GGA-PBEsol predicts that Ti3MgN [Pm-3m, #221] has a conventional cell volume of 71.53 Å³ and a number of formula units Z of 1.
OFR2 gives Au4HfMg3 [P4/mmm, #123] a unit cell volume of 140.6 Å³ and a number of atoms in the cell of 8.
rev-vdW-DF2 predicts that Sb2PoTe2 [P-3m1, #164] has a unit cell volume (Z = 1) of 171.6 Å³.
r²SCAN predicts that MoWHfTa [P4mm, #99] has a unit cell volume (4 atoms) of 69.93 Å³.
GGA-PBEsol gives Ti5ZrO3 [P31m, #157] a unit cell volume (9 atoms) of 113.2 Å³.
GGA-PBEsol gives PbMgP2 [I-42d, #122] a cell volume V (Z = 4) of 419.4 Å³.
r2SCAN+rVV10 gives NbTa3S2 [P4mm, #99] a unit cell volume of 101.4 Å³ and a number of formula units Z of 1.
MACE-MPA-0 (machine-learned potential) gives YCu [Pm-3m] a volume of the unit cell of 42.69 Å³ and a number of atoms in the cell of 2.
r²SCAN predicts that Pd2SnSe3 [P-3m1] has a cell volume (Z = 2) of 254.9 Å³ and a volume per atom of 21.24 Å³.
r²SCAN predicts that M'-TaYO4 has a volume of the unit cell (Z = 2) of 147.7 Å³ and a volume per atom of 12.31 Å³.
r²SCAN gives SnAlNaS4 [I-4, #82] a volume of the conventional unit cell (Z = 2) of 362.5 Å³.
SevenNet-l3i5 (machine-learned potential) predicts that Hf2CaSnO6 [Amm2, #38] has a volume of the unit cell of 286.1 Å³ and a number of formula units Z of 2.
vdW-DF3-opt2 predicts that NaBH4 [P42/nmc, #137] has a cell volume of 105.7 Å³ and a number of formula units Z of 2.
r²SCAN predicts that SnScTh [P63/mmc, #194] has a conventional cell volume of 156.4 Å³ and a number of atoms in the cell of 6.
TM predicts that Li3As [Immm, #71] has a cell volume V of 110.0 Å³, a number of formula units Z of 2 and a volume per atom of 13.75 Å³.
GGA-PBEsol gives SnTiPbBaO6 [P4/nmm, #129] a volume of the conventional unit cell (Z = 2) of 264.0 Å³ and a volume per atom of 13.20 Å³.